compound; space group; case; functional; remark; result
BiNiNbO5; P-1; -; r²SCAN+U; -; volume per atom 14 Å³ per atom
neodymium aluminum telluride Nd₅AlTe₄; I4/m; -; r²SCAN+rVV10, harmonic; -; RMS displacement of Te along one axis at 298 K (r2SCAN+rVV10) 0.0949 Å
Tl₂SiS₃; P-1; electrons; HSE06 + SOC; -; "thermopower at 600 K for a doping level of 1e+18 cm⁻³ -668 μV K⁻¹; thermopower at 600 K for a doping level of 1e+19 cm⁻³ -470 μV K⁻¹; thermopower at 600 K for a doping level of 1e+20 cm⁻³ -274 μV K⁻¹; thermopower at 600 K for a doping level of 1e+21 cm⁻³ -92 μV K⁻¹"
MgAl₂(PO₄)₃; Cc; -; r2SCAN meta-GGA; -; volume per atom 21 Å³ per atom
rhodium zinc germanide Rh₃Zn₂Ge; P-3m1; -; r2SCAN meta-GGA; -; "shear modulus μ 87.0 GPa; modulus of elasticity in tension 229 GPa; Poisson's coefficient ν 0.32; density 10.6 g/cm^3; bulk modulus under hydrostatic loading 208 GPa; elastic anisotropy index Aᵁ 0.09"
rock-salt SnP; -; -; r2SCAN meta-GGA; -; "rms electron velocity at the Fermi level 14.66 10⁵ m/s; plasma frequency ωp along a 8.88 eV; plasma frequency for light polarized along b 8.88 eV; plasma frequency along the c axis 8.88 eV"
monoclinic Sr₂CoWO₆; -; -; r²SCAN+U; -; bulk modulus 149 GPa
Hf-Ti-Al compound HfTi₃Al₂; P-3m1; -; DFT (PBEsol); -; lowest Γ-point phonon frequency excluding acoustic modes (imaginary reported as negative) 132.4 cm⁻¹
hafnium palladium indium antimonide Hf₂Pd₂InSb; I-42d; (101) slab, outermost layer Pd, subsurface HfSb and, on the other side, outermost layer HfSb, subsurface Pd; r2SCAN meta-GGA; -; "surface energy γ̄ (mean of top and bottom surfaces) 1.70 J m-2; mean direction-averaged surface stress (tensile positive) 1.2 N/m"
SrMg3GeN4; I41/a; -; r2SCAN meta-GGA; -; "E_above_hull 0.0 meV per atom; cohesive energy (E_coh) 4.23 eV/atom; density 4.09 g/cm^3"
zinc scandium rhodium oxide ZnScRhO₄; Imma; -; r2SCAN meta-GGA; -; "mean atoms-in-molecules (AIM) charge on Zn 1.35 e; mean atoms-in-molecules (AIM) charge on Sc 2.08 e; mean atoms-in-molecules (AIM) charge on Rh 1.31 e; mean atoms-in-molecules (AIM) charge on O -1.18 e"
BaZn5O; Cmcm; no spin; r2SCAN meta-GGA; -; volume per atom 17 Å³ per atom
CsRbTeSe; P3m1; -; sX-LDA; -; calculated Eg 1.0 eV
interface between RuAl(110) and Si-ended Mo₃Si(110); -; -; r²SCAN+rVV10; -; "ideal work of separation (W_sep) 4.17 J m-2; W_adh (upper limit 2 × metal surface energy) 4.17 J m-2; contact angle 57 °; separation between the metal and substrate slabs 1.83 Å"
La-Pd-Ga compound LaPdGa; P-6m2; In on the Ga site, 1 out of 12; optB88-vdW; -; D(E) averaged from about 0.4 eV below to about 0.4 eV above EF 0.761 states/eV per atom
yttrium nickel silicide YNi₂Si; Pnma; (100) slab, outermost layer Y, subsurface Si; r2SCAN meta-GGA; -; work function 2.8 eV
Ni-Pt-Al compound Ni₃Pt₂Al₄; C2/m; -; r2SCAN meta-GGA; -; "interband contribution to ε2 at 0.5 eV 57; interband contribution to ε2 at 0.75 eV 39; interband contribution to ε2 at 1 eV 30; interband contribution to ε2 at 1.25 eV 19; interband contribution to ε2 at 1.5 eV 16; interband contribution to ε2 at 2 eV 13"
lithium thallium manganese iodide LiTl₂MnI₆; P-1; -; r²SCAN+U+rVV10; -; DOS(EF) (with SOC) 0.35 per eV per atom
promethium manganese chloride Pm₂MnCl₈; C2/m; -; HSE06 hybrid DFT; 4f levels left out; calculated Eg 4.3 eV
Nb-Hf compound Nb₈Hf; I4/mmm; -; DFT-LDA; -; D(E) averaged from about 0.2 eV below to about 0.2 eV above EF 1.454 states/eV per atom
Ta-Mo-Fe compound TaMoFe₄; F-43m; -; r2SCAN meta-GGA; -; net magnetization 1.6 μ_B/atom
BeGeAs₂; Pmc2₁; -; r2SCAN meta-GGA; -; net magnetization 0.0 μ_B/atom
MgV4O4(PO4)4; P-1; -; r²SCAN+U; -; "Curie transition temperature 14 K; mean-field critical temperature 35 K; Curie-Weiss temperature θCW 35 K; magnon bandwidth 30 meV; spin-wave stiffness constant D 33 meV Å²; exchange stiffness 0.08 pJ/m"
AuCrTiMoO₆; Pmmm; -; r²SCAN+U; -; "largest local moment 2.95 μB; saturation magnetic polarisation Js 0.00 T; energy advantage of parallel spin alignment over the best alternative arrangement -5 meV per magnetic atom"
C₁₀H₁₈N₈S₂; C2/c; -; r²SCAN+rVV10; -; "electron mass parallel to the b-axis 1.8 m₀; effective mass mn* for electrons 12° away from the c axis 2.7 m₀; electron mass in a direction 12° away from the perpendicular to the b–c plane 6.2 m₀"
strontium tin vanadium oxide SrSnV₂O₈; C2/c; -; r²SCAN shifted to the HSE06 gap; -; "direct absorption edge (α = 1 μm⁻¹) 5.10 eV; calculated offset of the absorption onset above the band gap 0.25 eV; direct absorption edge (α = 10 μm⁻¹) 5.24 eV; linear absorption coefficient (direct transitions, 589 nm) 0.00 per μm; ideal PCE at 0.5 μm absorber thickness (direct transitions only) 0.0 %"
Mn-Au-Zn compound MnAu₂Zn₅; I4/mmm; -; r2SCAN meta-GGA; -; ρλ along the worst axis 29.4 ×10⁻¹⁶ Ω m²
hydrogen interstitial at the interface between AlN and the GaN(0001) substrate; -; at a coverage of 2.85 × 10¹⁴ atoms cm⁻²; HSE06 hybrid DFT; -; "interfacial segregation energy relative to bulk AlN 0.00 eV; shift in band alignment of AlN with respect to GaN -0.17 eV"
TaZn3Ga3; R-3m; -; r2SCAN meta-GGA; -; "interband contribution to ε2 at 3 eV 22; interband contribution to ε2 at 5 eV 11"
amorphous aluminum-silicon-oxygen (25 at.% Al, 12.5 at.% Si and 62.5 at.% O); -; As on the Al site, site average, Fermi energy at the valence band edge, referenced to orthorhombic black As and face-centred cubic Al; r2SCAN meta-GGA; "the same calculation in HSE06 failed its lab check; a learned potential made the glass"; "E_f (q = +2) 3.89 eV; E_f (q = +1) 5.25 eV; E_f (q = 0) 6.07 eV; E_f (q = -1) 9.79 eV"
L12 Ag₃In; -; 300 K; r2SCAN meta-GGA; -; "wavenumber below which vibrational modes carry 50% of the heat current 57 cm⁻¹; wavenumber below which vibrational modes carry 90% of the heat current 106 cm⁻¹"
Sr2(SO3)(SO4); Cm; -; r2SCAN meta-GGA; -; "mean on-site force constant Φii of Sr 111 N/m; mean on-site force constant Φii of S 999 N/m; mean on-site force constant Φii of O 323 N/m"